Computed values

DFT-r2SCAN run on orthorhombic Sc6SnSi2 (space group Immm, #71) finished: net spin moment = 0.00 μ_B/atom
DFT-r2SCAN run on Ca7B2 (space group R-3) (remark: the magnetic order is undecided) finished: net spin moment = 0.13 μ_B/atom
DFT-r2SCAN run on tetragonal Ta4Nb3V (space group P4/mmm, #123) finished: net spin moment = 0.00 μ_B/atom
AM05 run on tetragonal PbMn4Se2Te3 (space group I-4m2, #119) finished: net spin moment = 1.99 μ_B/atom